HfAuAl [F-43m], at 600 K
functional: DFT (r2SCAN)
lattice component of thermal conductivity (κ_l): 13 W/m·K
isotopically pure lattice thermal conductivity: 14 W/m·K
phonon thermal conductivity for a grain size of 100 nm: 6.9 W/m·K
lattice thermal diffusivity (D_lat): 6.7 mm²/s
heat capacity at constant volume (C_v): 2.00 MJ/(m³ K)
heat-capacity-weighted anharmonic phonon linewidth as a percentage of frequency: 0.58

Ce2ZrO6 [C2/c]
functional: hybrid DFT (HSE06)
calculated minimum vertical gap between the valence and conduction bands: 3.60 eV

AlBr2I [C2/m]
functional: DFT (r2SCAN)
remark: doubtful
harmonic average of the effective mass of holes over crystal directions: 1.761 m_0

C5H13Cl3N2Zn [P21], at 6 GPa
functional: DD-PBE0
calculated smallest direct gap: 8.672 eV

Ag3PtF7 [Cm]
functional: DFT (r2SCAN)
volume per atom: 14 Å³ per atom

AgBi5S8 [F-43m]
functional: hybrid DFT (HSE06)
magnetic moment per atom: 0.0 Bohr magnetons per atom

KNaTiF6 [P4/nmm]
functional: r2SCAN+rVV10
heat of formation: -3.5 eV/atom

Mg5Al9 [R-3m]
functional: DFT (r2SCAN)
reflectivity (450 nm): 85 %
reflectivity (550 nm): 84 %
reflectivity (633 nm): 84 %
reflectivity (650 nm): 83 %